Calculated properties

Within PBEsol, Ca6 Hf1 S3 Se5 in Fmm2 is found to have a unit-cell volume of 1513 Å³ and a number of atoms in the cell of 60.

TaNbS in P4mm was studied in r2SCAN+D3(BJ), where its cell volume V (Z = 2) equals 100.9 Å³.

Hg1 Pd2 Sb2 in Pmmn was studied in r2SCAN+rVV10, where its volume of the unit cell (20 atoms) equals 429.2 Å³ and its volume per atom equals 21.46 Å³.

Cu2 Fe1 Pd8 in C2/m was studied in EAM (force field), where its cell volume V equals 308.6 Å³ and its number of formula units Z equals 2.

Within revPBE+D3, In2 S5 Zn2 in R3m is found to have a unit-cell volume (hexagonal axes) of 580.5 Å³ and a number of formula units Z of 3.

Within HSE06, Ag2 Co1 Sc3 in Cmmm is found to have a cell volume V (Z = 4) of 442.3 Å³ and a volume per atom of 18.43 Å³.

Within PBEsol, Ge1 Ta1 V1 in I4/mmm is found to have a unit cell volume (Z = 4) of 190.5 Å³.

In1 Te1 in C2/m was studied in r2SCAN+rVV10, where its cell volume (Z = 12) equals 851.5 Å³.

Within r2SCAN, O8 Os2 P1 Tl1 in I4/mmm is found to have a unit-cell volume of 697.9 Å³ and a number of atoms in the cell of 48.

Ag2 Au1 Lu4 Ru1 in R-3m was studied in PBEsol, where its volume of the conventional unit cell (hexagonal axes) equals 484.5 Å³ and its number of formula units Z equals 3.

Within PBEsol, Cd2 Se1 Te1 in P3m1 is found to have a unit cell volume of 124.3 Å³ and a number of formula units Z of 1.

Within r2SCAN+U, Ag1 O12 Pb2 V3 Zn2 in I41/acd is found to have a cell volume V (160 atoms) of 2072 Å³.

Cu1 Na5 P2 in P63/mmc was studied in r2SCAN, where its conventional cell volume equals 353.8 Å³ and its number of formula units Z equals 2.

Bi1 Na2 S6 Ta1 in R-3 was studied in MACE-MPA-0 (machine-learned potential), where its volume of the conventional unit cell (hexagonal axes, Z = 3) equals 702.2 Å³.

B2 Be3 Ta1 in P6/mmm was studied in PBE, where its cell volume V (6 atoms) equals 51.12 Å³.

TaMoSSe3 in P3m1 was studied in PBE+D3(BJ), where its volume of the unit cell equals 119.4 Å³ and its number of atoms in the cell equals 6.